Q: What does r2SCAN+rVV10 give for LaBi₃S₆ (space group P2₁/m, monoclinic)?
A: The volume of the unit cell is 519.2 Å³, the number of formula units Z is 2 and the volume per atom is 25.96 Å³.

Task: estimate the PET-OMat-S (machine-learned potential) result for A15 V₃Sn.
Answer: conventional cell volume 122.3 Å³, number of atoms in the cell 8 and volume per atom 15.28 Å³

Task: estimate the Tersoff (force field) result for SiC (space group Cm, monoclinic) (remark: doubtful: it relaxed to a cell whose proportions differ from the given one's by over 8%).
Answer: volume of the unit cell (12 atoms) 127.3 Å³

Q: What does r²SCAN give for FeCuZn₄ (space group Cmmm, orthorhombic)?
A: The cell volume is 156.8 Å³, the number of atoms in the cell is 12 and the volume per atom is 13.07 Å³.

Q: What does r2SCAN+rVV10 give for Rb₂KAlAs₂ (space group Ibam, orthorhombic)?
A: The unit cell volume (Z = 4) is 766.3 Å³ and the volume per atom is 31.93 Å³.

Task: estimate the r2SCAN+rVV10 result for CuBi2 (space group C2/m).
Answer: unit-cell volume (12 atoms) 295.7 Å³

Q: What does PET-MAD-S 1.6 (machine-learned potential) give for Ag₈Ge (space group I4/mmm, tetragonal)?
A: The cell volume (Z = 2) is 314.3 Å³.

Q: What does MACE-MPA-0 (machine-learned potential) give for VWRhPd (space group Pmmm, orthorhombic)?
A: The cell volume V is 58.12 Å³ and the number of atoms in the cell is 4.

Q: What does PET-OMAD-S (machine-learned potential) give for TiMo₄ (space group Fmmm, orthorhombic)?
A: The conventional cell volume (Z = 4) is 306.9 Å³ and the volume per atom is 15.35 Å³.

Q: What does r²SCAN give for Fe₇CoAl₂Si₆ (space group R3̄m, rhombohedral)?
A: The conventional cell volume (hexagonal axes) is 496.8 Å³ and the number of formula units Z is 3.

Q: What does LDA give for NaBaP (space group P6̄2m, hexagonal)?
A: The cell volume V is 241.2 Å³ and the number of formula units Z is 3.

Q: What does GGA-PBEsol give for GeGa₂Te₄ (space group I4̄m2, tetragonal)?
A: The unit cell volume is 369.3 Å³ and the number of formula units Z is 2.

Q: What does PET-OMAD-S (machine-learned potential) give for GeSi₅N₈ (space group F4̄3m, cubic)?
A: The unit-cell volume is 477.9 Å³ and the number of atoms in the cell is 56.

Q: What does r2SCAN+SOC give for Sr₂NiAuN (space group P4/mmm, tetragonal)?
A: The conventional cell volume is 103.6 Å³ and the number of formula units Z is 1.

Q: What does LDA give for ScTaO₄ (space group P4̄m2, tetragonal)?
A: The unit cell volume (Z = 1) is 60.87 Å³ and the volume per atom is 10.14 Å³.

Task: estimate the PET-OMAD-S (machine-learned potential) result for In₄PSb₃ (space group I4̄2m, tetragonal).
Answer: unit cell volume (16 atoms) 511.8 Å³

Task: estimate the r2SCAN+rVV10 result for GaHf3N2 (space group P63/mmc).
Answer: cell volume (12 atoms) 167.6 Å³ and volume per atom 13.97 Å³

Q: What does PET-OMat-S (machine-learned potential) give for AsF3 (space group P63/mmc)?
A: The cell volume (Z = 2) is 88.25 Å³.

Task: estimate the r2SCAN+rVV10 result for KBa4Sr3Bi3Te3 (space group R3).
Answer: unit cell volume (hexagonal axes) 1651 Å³, number of formula units Z 3 and volume per atom 39.32 Å³

Task: estimate the r²SCAN result for α2-Ti₃Al.
Answer: unit cell volume 132.5 Å³ and number of atoms in the cell 8

Q: What does PET-OMAD-S (machine-learned potential) give for Cd₂ZnSeTe₂ (space group P3m1, trigonal)?
A: The volume of the unit cell is 180.2 Å³ and the number of formula units Z is 1.

Q: What does HSE give for Ta₃NbW₂Ru₂ (space group Pmm2, orthorhombic)?
A: The cell volume is 129.5 Å³ and the number of formula units Z is 1.

Task: estimate the r2SCAN+SOC result for Mg2TiPb (space group C2/m).
Answer: unit cell volume (8 atoms) 163.3 Å³

Q: What does r2SCAN+D4 give for HgAu₂O₄ (space group I4₁/a, tetragonal)?
A: The unit-cell volume (28 atoms) is 366.5 Å³ and the volume per atom is 13.09 Å³.

Q: What does LDA give for In3Ga2AlN6 (space group P3m1)?
A: The cell volume is 156.4 Å³, the number of formula units Z is 1 and the volume per atom is 13.04 Å³.

Q: What does N12 give for W₂C₃ (space group Imm2, orthorhombic)?
A: The unit cell volume (10 atoms) is 113.8 Å³ and the volume per atom is 11.38 Å³.

Q: What does GGA-PBEsol give for ZnTe?
A: The unit cell volume is 223.2 Å³ and the number of formula units Z is 4.

Task: estimate the r²SCAN result for AgIn₅S₈ (space group Pmma, orthorhombic).
Answer: volume of the conventional unit cell 646.0 Å³ and number of atoms in the cell 28

Q: What does r2SCAN+rVV10 give for WTeS (space group Cm, monoclinic)?
A: The unit cell volume is 401.2 Å³, the number of atoms in the cell is 18 and the volume per atom is 22.29 Å³.

Task: estimate the r²SCAN result for LaZn (space group Pm-3m).
Answer: unit cell volume 53.08 Å³ and number of formula units Z 1

Task: estimate the SevenNet-l3i5 (machine-learned potential) result for Ag₂Cu₃AuI₈ (space group C2, monoclinic).
Answer: unit-cell volume (Z = 2) 1002 Å³ and volume per atom 35.77 Å³

Task: estimate the rVV10 result for VSe₂ (space group Cmce, orthorhombic).
Answer: unit-cell volume (24 atoms) 504.6 Å³